SnMg2S3O (space group Cm, monoclinic); DFT (r2SCAN); unit-cell volume (Z = 2) 300.3 Å³
TiAs2O6F2 (space group P-3m1, trigonal); DFT (LDA) (remark: doubtful: it relaxed to a cell whose proportions differ from the given one's by over 8%); cell volume V 138.6 Å³; number of atoms in the cell 11; volume per atom 12.60 Å³
Ba6Bi3O2 (space group I4/mmm); r²SCAN+rVV10; unit-cell volume (22 atoms) 799.5 Å³
Sr4TaNb3O14 (strontium tantalum niobium oxide) (space group Amm2, orthorhombic); DFT (r2SCAN); volume of the conventional unit cell (44 atoms) 617.1 Å³
Rb2PdH6 (rubidium palladium hydride) (space group Fm-3m, cubic); r²SCAN+rVV10; volume of the unit cell 599.8 Å³; number of formula units Z 4
Nb2Ge (niobium germanide) (space group Pnma, orthorhombic); DFT (r2SCAN); unit cell volume 205.4 Å³; number of atoms in the cell 12
Bi2CsBS5 (space group P21/m, monoclinic); r²SCAN+rVV10; unit-cell volume (18 atoms) 467.3 Å³; volume per atom 25.96 Å³
Fe2CoNi (space group P4/mmm); EAM (force field) (remark: doubtful: it relaxed to a cell whose proportions differ from the given one's by over 8%); cell volume V (4 atoms) 45.81 Å³; volume per atom 11.45 Å³